MoTeO6 [R-3], interstitial Mo, in equilibrium with the phases into which the crystal would decompose by r2SCAN with HSE06 band edges (remark: further charges may be stable) => formation energy with Fermi level at valence band top (charge +5) -8.96 eV
potassium tetrabromoindate [Pnna], H interstitial, in the growth that favours it most by r2SCAN+rVV10 with HSE06 band edges => formation energy with Fermi level at valence band top (charge +1) -0.56 eV, formation energy with Fermi level at valence band top (charge 0) 2.67 eV, formation energy with Fermi level at valence band top (charge -1) 4.74 eV
beta-PbO [Pbcm], Sr on Pb's site, in the growth that favours it most by r2SCAN+rVV10 with HSE06 band edges => formation energy with Fermi level at valence band top (charge 0) 0.48 eV, formation energy with Fermi level at valence band top (charge -1) 3.96 eV, formation energy with Fermi level at valence band top (charge -2) 7.00 eV
rock-salt CaO [Fm-3m], Co on Ca's site, in the growth that favours it most by r2SCAN with HSE06 band edges => formation energy with Fermi level at valence band top (charge +3) -1.31 eV, formation energy with Fermi level at valence band top (charge +2) -1.33 eV, formation energy with Fermi level at valence band top (charge +1) -0.80 eV, formation energy with Fermi level at valence band top (charge 0) 0.92 eV, formation energy with Fermi level at valence band top (charge -1) 4.45 eV
CdZn3S4 [P-43m], Zn vacancy, in the growth that favours it most by r2SCAN with HSE06 band edges => formation energy with Fermi level at valence band top (charge -2) 4.44 eV
α-AgGaO2 [R-3m], interstitial Ag, in equilibrium with the phases into which the crystal would decompose by r2SCAN with HSE06 band edges => formation energy with Fermi level at valence band top (charge +1) 2.26 eV, formation energy with Fermi level at valence band top (charge 0) 4.24 eV
Cu₂In₂SSe₃ [C2], Co on the Cu site, in the growth that favours it most by r2SCAN with HSE06 band edges (remark: further charges may be stable) => formation energy with Fermi level at valence band top (charge +1) -0.43 eV
Ag₂BaO₂ [I4₁/amd], K on the Ba site, in equilibrium with the phases into which the crystal would decompose by r2SCAN with HSE06 band edges => formation energy with Fermi level at valence band top (charge 0) 0.94 eV, formation energy with Fermi level at valence band top (charge -1) 0.99 eV
BiPO4 [P21/m], F on O's site, site 2e at 0.37 0.25 0.6, in the growth that favours it most by r2SCAN with HSE06 band edges => formation energy with Fermi level at valence band top (charge +1) -2.44 eV, formation energy with Fermi level at valence band top (charge 0) 2.03 eV, formation energy with Fermi level at valence band top (charge -1) 5.34 eV
Bi3GaS6 [Cmc21], Sn on Bi's site, site 8b at 0.19 0.4 0.07, in the growth that favours it most by r2SCAN+rVV10 with HSE06 band edges => formation energy with Fermi level at valence band top (charge +1) -0.46 eV, formation energy with Fermi level at valence band top (charge 0) 0.77 eV, formation energy with Fermi level at valence band top (charge -1) 1.77 eV
BeNa₂O₄Si [P2₁/c], Si-on-Be antisite, in the growth that favours it most by r2SCAN with HSE06 band edges (remark: further charges may be stable) => formation energy with Fermi level at valence band top (charge +2) -5.86 eV, formation energy with Fermi level at valence band top (charge +1) -1.18 eV, formation energy with Fermi level at valence band top (charge 0) 3.27 eV
BiFS₂Sr [P4/nmm], H interstitial, in the growth that favours it most by r2SCAN+rVV10 with HSE06 band edges (remark: By its imaginary polar vibration the perfect crystal would distort at 0 K, and these numbers are for the undistorted form) => formation energy with Fermi level at valence band top (charge +1) -0.26 eV, formation energy with Fermi level at valence band top (charge 0) 0.96 eV
α-strontium carbodiimide [Pnma], Ba on the Sr site, in the growth that favours it most by r2SCAN with HSE06 band edges => formation energy with Fermi level at valence band top (charge 0) 0.24 eV, formation energy with Fermi level at valence band top (charge -1) 5.61 eV, formation energy with Fermi level at valence band top (charge -2) 9.85 eV
AuO₃Sb [C2/m], N on the O site, site 8j at 0.13 0.19 0.33, in equilibrium with the phases into which the crystal would decompose by r2SCAN with HSE06 band edges (remark: The perfect crystal gains by a distortion that a defect or a carrier set off in another calculation, so it is probably unstable at 0 K, and these numbers are for the undistorted form) => formation energy with Fermi level at valence band top (charge 0) 4.08 eV, formation energy with Fermi level at valence band top (charge -1) 4.25 eV
LaOPZn [P4/nmm], La-on-Zn antisite, in the growth that favours it most by r2SCAN with HSE06 band edges (remark: further charges may be stable) => formation energy with Fermi level at valence band top (charge +1) 1.86 eV, formation energy with Fermi level at valence band top (charge 0) 3.29 eV
Ca4Al6O13 [I-43m], La on Ca's site, in the growth that favours it most by r2SCAN with HSE06 band edges (remark: further charges may be stable) => formation energy with Fermi level at valence band top (charge +1) -4.01 eV